First-principles data

## LaCmCl6 (P-6)
r2SCAN+rVV10 results
absolute local spin moment on curium including SOC: 6.61 μ_B